| Compound | Symmetry | Theory | Solar absorptance of an opaque sample [%] | Daylight transmittance of a 10 nm film [%] | Spectral width of the indefinite-permittivity range [eV] | Absorptive part ε_2 of the interband dielectric function averaged from 800 to 2500 nm |
|---|---|---|---|---|---|---|
| Ca2 O1 Si1 Sr1 | No. 123 | DFT-r2SCAN | 66 | 43 | 0.00 | 6.8 |
| Bi1 P5 | No. 11 | DFT-r2SCAN | 53 | 20 | 0.00 | 7.2 |
| Ba1 Cu1 P1 | No. 194 | DFT-r2SCAN | 65 | 35 | 0.08 | 1.4 |
| Hf1 S1 Te1 | No. 12 | r2SCAN+rVV10 | 68 | 41 | 0.00 | 4.5 |